DFT results

## Zr4GaN2 (P63/mmc, No. 194)
r2SCAN results
remark: the magnetic order is undecided
net magnetic moment: 0.57 μB/formula unit

## Cs2NaTaS4 (C2/c)
r2SCAN results
net magnetic moment: 0.00 μB/formula unit

## orthorhombic CrAs
AM05 results
remark: in its own antiferromagnetic order
net magnetic moment: 0.00 μB/formula unit

## LiPbF3 (P63)
r2SCAN+rVV10 results
net magnetic moment: 0.00 μB/formula unit

## Ca3CoNb2O9 (P-3m1, No. 164)
PBEsol+SOC results
remark: another spin order may be lower
net magnetic moment: 2.99 μB/formula unit

## TiO2-II
r2SCAN+U+rVV10 results
net magnetic moment: 0.00 μB/formula unit

## B20 FeGe (P213, No. 198)
OFR2 results
net magnetic moment: 1.05 μB/formula unit

## Hf5As4 (I4/m)
r2SCAN results
remark: the magnetic order is undecided
net magnetic moment: 0.68 μB/formula unit

## Rb2Ga4O7 (P-1, No. 2)
r2SCAN results
net magnetic moment: 0.00 μB/formula unit

## ScMnBr5 (C2/c, No. 15)
HISS results
remark: another spin order may be lower
net magnetic moment: 5.00 μB/formula unit

## TlCdGaS4 (I-4, No. 82)
r2SCAN+rVV10 results
net magnetic moment: 0.00 μB/formula unit

## NdMn6Ge6 (P6/mmm, No. 191)
r2SCAN results
remark: 4f moments left out; the magnetic order is undecided
net magnetic moment: 0.00 μB/formula unit

## In3GaS4 (P1, No. 1)
PBE results
net magnetic moment: 0.00 μB/formula unit

## AuSiNS (C2/c, No. 15)
r2SCAN results
net magnetic moment: 0.00 μB/formula unit

## BiSnBr2 (P-3m1)
r2SCAN+rVV10 results
net magnetic moment: 0.00 μB/formula unit

## Mn3Zn2N (P4132)
r2SCAN results
remark: the magnetic order is undecided
net magnetic moment: 0.00 μB/formula unit

## MnCuGa (P-62m, No. 189)
r2SCAN results
remark: other calculations of this phase find no net moment
net magnetic moment: 3.66 μB/formula unit

## Mg(ClO4)2·4H2O (C2/m, No. 12)
r2SCAN+rVV10 results
net magnetic moment: 0.00 μB/formula unit

## CuAl3As2Te2 (P-4m2, No. 115)
r2SCAN results
net magnetic moment: 0.00 μB/formula unit

## NaZn2AlS4 (I-42m, No. 121)
r2SCAN results
net magnetic moment: 0.00 μB/formula unit

## LaTmO2Te (I4mm, No. 107)
r2SCAN results
remark: 4f moments left out
net magnetic moment: 0.00 μB/formula unit

## KC2N3 (C2/m)
HSE06+D3 results
net magnetic moment: 0.00 μB/formula unit

## Fe2MoO4 (C2/m, No. 12)
r2SCAN+U results
net magnetic moment: 1.00 μB/formula unit

## Th3Re5Si5 (Amm2, No. 38)
r2SCAN results
net magnetic moment: 0.00 μB/formula unit

## ThNi4Zn (P-6m2, No. 187)
PBEsol results
net magnetic moment: 0.00 μB/formula unit

## Nd5Mg (R32)
r2SCAN+rVV10 results
remark: 4f moments left out
net magnetic moment: 0.00 μB/formula unit

## UPt4Au (F-43m, No. 216)
r2SCAN results
net magnetic moment: 0.00 μB/formula unit

## KSc2Hf5N8 (R-3m)
r2SCAN results
net magnetic moment: 0.00 μB/formula unit

## Na3Ca2Ti3O8 (R-3m)
r2SCAN results
net magnetic moment: 0.00 μB/formula unit

## Rb2UBr6 (Fm-3m, No. 225)
r2SCAN+U results
net magnetic moment: 2.00 μB/formula unit

## CsFe2AuO5 (Pmma, No. 51)
r2SCAN+U results
net magnetic moment: 0.00 μB/formula unit

## Al2S3 (Cmc21)
HSE06 results
net magnetic moment: 0.00 μB/formula unit